First-principles data

OsSe6 (space group P-3) was studied in r2SCAN+rVV10, where its E_f equals 0.01 eV per atom.
Within r2SCAN meta-GGA, intermetallic Fe3Sn7 (space group Im-3m) (no spin) is found to have an E_f of 0.32 eV per atom.
Within r2SCAN+rVV10, C11H9F3N4O2 (space group P-1) is found to have an E_f of -0.30 eV per atom.
C1b MnNiSb was studied in r2SCAN meta-GGA, where its E_f equals -0.38 eV per atom.
CdSiP2 (space group I-42d) was studied in AM05, where its E_f equals -0.22 eV per atom. In experiments on it, the formation enthalpy is -108.8 kJ/mol.
orthorhombic-I HfO2 (space group Pbca) was studied in HSE06 hybrid DFT (remark: doubtful: it includes the strain energy of another functional's geometry), where its E_f equals -3.62 eV per atom. In the lab, HfO2 (phase not stated) shows a formation enthalpy of -1118 kJ/mol (298 K).
intermetallic TiCoAl4 (space group Amm2) was studied in r2SCAN meta-GGA, where its E_f equals -0.33 eV per atom.
Within DFT (PBEsol), SrCo2SiGe (space group I4mm) is found to have an E_f of -0.53 eV per atom.